Simulation summary

Crystal, Symmetry, Method, Result
Y2CuAl3, R-3m, r2SCAN meta-GGA, shear modulus 58 GPa; Young's modulus 142 GPa
TiCoGe, P-62m, r2SCAN meta-GGA, shear modulus 84.7 GPa; Young's modulus 218 GPa; Poisson ratio 0.29; density 7.36 g/cm³; hydrostatic bulk modulus 167 GPa; universal anisotropy index 1.1
HoCd2, P6/mmm, r2SCAN meta-GGA, shear modulus 35.4 GPa; Young's modulus 89.6 GPa; Poisson ratio 0.26; density 9.08 g/cm³; hydrostatic bulk modulus 60.9 GPa; universal anisotropy index 0.43
CuScSnS3, P2_1/m, r2SCAN meta-GGA, shear modulus 26.9 GPa; Young's modulus 68.3 GPa; Poisson ratio 0.27; density 4.46 g/cm³; hydrostatic bulk modulus 49.0 GPa; universal anisotropy index 1.5